First-principles data

According to HSE, the point defect C<sub>O</sub> in hexagonal La<sub>2</sub>O<sub>3</sub> (No. 164) has a (−/0) acceptor level above the valence band of 3.02 eV, a (−/0) acceptor level below the conduction band of 2.28 eV, a (2−/−) double acceptor level above the valence band of 3.64 eV and a (2−/−) double acceptor level below the conduction band of 1.67 eV.
At the r²SCAN level, PtCaSb (No. 187) shows a N_3d(E<sub>F</sub>) of Ca in states/(eV·Ca atom) of 0.21, a N_5d(E<sub>F</sub>) of Pt in states/(eV·Pt atom) of 0.28, a N_5s(E<sub>F</sub>) of Sb in states/(eV·Sb atom) of 0.024 and a N_5p(E<sub>F</sub>) of Sb in states/(eV·Sb atom) of 0.55.
According to r²SCAN+rVV10 with HSE06 band edges, the point defect V<sub>Cu</sub> in ordered CuGa<sub>0.5</sub>Al<sub>0.5</sub>Te<sub>2</sub> (No. 82) (Wyckoff position 2c at (0, 0.5, 0.25), growth conditions giving the defect its lowest formation energy) has a midgap formation energy of -0.34 eV.
According to r²SCAN, from the Fermi surface, La5IrS4 (I4/mmm) has an average unscreened plasma frequency of 3.12 eV.
At the r²SCAN level, InScLiCa (No. 216) (using the CaMgScIn cell parameters) (remark: without LO-TO splitting) shows a highest optical phonon frequency at Γ of 273 1/cm.
At the r²SCAN level, Sc<sub>6</sub>PdS<sub>4</sub> (No. 63) shows a formation energy of -1.72 eV atom⁻¹.
According to WC, Cu<sub>2</sub>LiSi (No. 225) (20 GPa) has a near-Fermi-level density of states (DOS, window half-width ≈ 0.2 eV) of 0.199 states/eV per atom and a Fermi-surface average of v<sub>F</sub> of 11.28 10⁵ m/s.
According to r²SCAN, Mg3IrZn2 (P2/m) has an unscreened plasma frequency of 5.90 eV, an rms electron group velocity at E<sub>F</sub> of 8.79 ×10⁵ m/s, a ρλ of 12.8 ×10⁻¹⁶ Ω m², a lowest free-carrier plasma energy of 4.73 eV, a largest principal plasma frequency of 6.90 eV and a ρλ along the most favorable axis of 9.78 ×10⁻¹⁶ Ω m².
At the HSE level, the F<sub>O</sub>–V<sub>O</sub> pair in HfO<sub>2</sub> (No. 29) shows a binding energy (Fermi level at the host's own trapped hole's level, positive = bound) of -0.27 eV, a binding energy (Fermi level in the middle of the gap, positive = bound) of -0.27 eV and a binding energy (neutral pair from neutral constituents, positive = bound) of 0.55 eV.
According to r²SCAN, AmAl<sub>2</sub>AcO<sub>6</sub> (No. 138) has a shortest Al–O bond length of 1.90 Å, a shortest Am–O bond length of 2.48 Å and a shortest Ac–O bond length of 2.58 Å.
According to v2-sregTM, ordered LaZn<sub>1.5</sub>Hg<sub>2.5</sub> (No. 5) has a calculated E<sub>gap</sub> of 0.00 eV.
At the r²SCAN level, CoMnTi<sub>2</sub> (No. 225) shows a Ti 3d PDOS per atom integrated over occupied states of 2.9, a normalized first moment of the occupied Ti 3d projected density of states about E<sub>F</sub> of -2.16 eV, a Mn 3d PDOS per atom integrated over occupied states of 6.1, a normalized first moment of the occupied Mn 3d projected density of states about E<sub>F</sub> of -1.46 eV, a Co 3d PDOS per atom integrated over occupied states of 7.8 and a normalized first moment of the occupied Co 3d projected density of states about E<sub>F</sub> of -2.41 eV.